HSE03 gives a free-standing 2D crystal of Bi3SbGa2Te9 (Cm, monoclinic) (1L nanosheet) (remark: doubtful) a surface ionization energy of 5.19 eV.
DFT-HSE06 gives the CdZn4Te4Se(0 1 0) surface (Imm2, orthorhombic) (terminated by Te over Zn and Zn, from the bulk band edges) a surface ionization energy of 5.71 eV.
DFT-HSE06 predicts that the CsLiCdP2O7(1 1 0) surface (Pmc21, orthorhombic) (terminated by 2 Cs over O, from the bulk band edges) has a surface ionization energy of 6.90 eV.
DFT-PBEsol gives the Cd2Zn2S3Se(11-20) surface (R3m, rhombohedral) (6.0 Å thin film) a surface ionization energy of 5.83 eV.
DFT-r2SCAN predicts that the (331) surface of cubic K2SiF6 (Fm-3m) (ending in 2 F over KF, from the bulk band edges) has a surface ionization energy of 8.94 eV.
DFT-HSE06 gives a free-standing 2D crystal of CoSBr (C2/m, monoclinic) (2 layers thick) a surface ionization energy of 6.72 eV.
DFT-r2SCAN gives the half-Heusler TiRhSb(1 0 0) surface (F-43m, cubic) (terminated by TiSb over Rh, from the bulk band edges) a surface ionization energy of 4.31 eV.
DFT-HSE06 gives the (011) surface of AuP10 (P-1) (ending in P over 3 P, from the bulk band edges) a surface ionization energy of 5.25 eV.
DFT-r2SCAN predicts that the NaZn2GaTe4(1 0 2) surface (I-42m, tetragonal) has a surface ionization energy of 5.42 eV.
DFT-r2SCAN gives the CuGaSeS(1 1 0) surface (Cc, monoclinic) (terminated by Se over Ga, from the bulk band edges) a surface ionization energy of 5.16 eV.
DFT-HSE06 predicts that the TmWO4Cl(0 1 0) surface (P-1, triclinic) (terminated by Cl over O, from the bulk band edges) (remark: 4f levels left out) has a surface ionization energy of 9.06 eV.
DFT-HSE06 gives the CuCd2(PO4)2(0 1 1) surface (P-1, triclinic) (terminated by Cd over O, from the bulk band edges) a surface ionization energy of 7.45 eV.